DFT results

[DFT-r2SCAN] (111̄)-oriented monoclinic Ba₂PbSc₂S₆ surface (C2/c, #15): surface ionization potential (IP) = 4.47 eV